DFT results

With r2SCAN+rVV10, we obtain for Ni2TeS2 [P1] (remark: the magnetic order is undecided) a maximum local magnetic moment of 0.62 μB, a volume magnetization μ_0M of 0.05 T and a magnitude of the spin polarization at the Fermi level of 40 %. Calculations on Au1 Ba2 Te3 [Cmcm] with r2SCAN+rVV10 yield a calculated electronic band gap of 0.0 eV. Calculations on Fe1 O6 Pt1 Sr2 [P2₁/c] with r2SCAN+U yield a calculated electronic band gap of 0.0 eV. With r2SCAN meta-GGA, we obtain for ordered Cd₀.₅Hg₀.₅Te [I4̄2d] a calculated smallest direct gap of 0.319 eV. With PBEsol+DMFT at 600 K with a fixed double counting, we obtain for Mn1 Si1 Ti1 [Pnma] (double counting: fixed, bands: pbesol, kelvin: 600) a proportion of states on the magnetic ions at the poorer edge of the DMFT band gap, defined as 0 if the gap is absent or set by a broad band of 0.00 %. Calculations on Hf1 Ru3 Zr2 [P4/mmm] with r2SCAN meta-GGA yield a mean Bader basin volume V_Bader of Hf of 13.0 Å3, a mean Bader basin volume V_Bader of Zr of 13.0 Å3 and a mean Bader basin volume V_Bader of Ru of 21.3 Å3. With r2SCAN meta-GGA, we obtain for C4 Fe5 La2 [Fmmm] a magnetic moment per atom of 0.3 Bohr magnetons per atom. Calculations on Bi1 O1 Ra3 [Pm3̄m] with r2SCAN+rVV10 yield a mass density of 8.56 g/cm³, an energy relative to competing phases of 77 meV atom⁻¹, a cohesive energy of 3.62 eV atom⁻¹ and a D(E_F) of 0.52 per eV per atom. With r2SCAN meta-GGA, we obtain for Ba1 In2 Pd5 [Immm] a Drude plasma energy ħΩ_p of 4.00 eV, a root-mean-square Fermi velocity of 6.24 ×10⁵ m/s, an interconnect figure of merit ρλ of 20.7 ×10⁻¹⁶ Ω m², a smallest intraband plasma frequency of 3.38 eV, a maximum plasma frequency of 4.65 eV and a ρ × λ (best axis) of 16.1 ×10⁻¹⁶ Ω m². Calculations on Bi1 Sc1 Se3 [R3m] with r2SCAN+rVV10 yield a calculated band gap energy E_g of the free-standing monolayer of 1.83 eV and a calculated minimum direct band gap of the monolayer of 2.05 eV. Calculations on Al1 Cu1 La6 [I4/mmm] with r2SCAN meta-GGA yield a CIE L* of 83, a CIELAB red-green coordinate a* of 1, a b* coordinate in CIELAB colour space of 0.00 and a CIELAB chroma of 1. With r2SCAN with spin–orbit coupling, we obtain for WO3 [Im-3] (remark: The undoped crystal's own electrons and holes change the coefficient by 10 μV/K or more up to 10¹⁹ per cm³ at 900 K, and the second set's often at heavier doping and lower temperature too. Those values, of which some even have their sign reversed, hang on the gap, and on giving electrons and holes the same relaxation time. r2SCAN usually makes a gap too narrow. HSE06 gives these bands a gap of 1.89 eV) a S_undoped(600 K) of -805 uV/K and a S_undoped(900 K) of -565 uV/K.